Experimental results

[measured] I (orthorhombic, 298 K): standard entropy = 7.0197 k_B per atom